NpRb₂ScTe₄ (P2/m) | r2SCAN+rVV10 | band centre from the valence band top (filled shells, Np 5f): -0.77 eV | electrons per atom (filled shells, Te 5s): 1.7 | band centre from the valence band top (filled shells, Te 5s): -10.79 eV | electrons per atom (filled shells, Te 5p): 4.8 | band centre from the valence band top (filled shells, Te 5p): -2.44 eV
CsPrHgSe3 (Cmcm) | r2SCAN+rVV10 | band centre from the valence band top (filled shells, Se 4p): -1.54 eV
Rb2PbHBr5 (Cmc21) | r2SCAN+rVV10 | band centre from the valence band top (filled shells, H 1s): -5.82 eV | electrons per atom (filled shells, Br 4p): 5.5 | band centre from the valence band top (filled shells, Br 4p): -1.59 eV
SbI3Br2Cl6 (P-1) | r2SCAN+rVV10 | band centre from the valence band top (filled shells, Br 4p): -2.06 eV | electrons per atom (filled shells, Cl 3p): 5.4 | band centre from the valence band top (filled shells, Cl 3p): -2.49 eV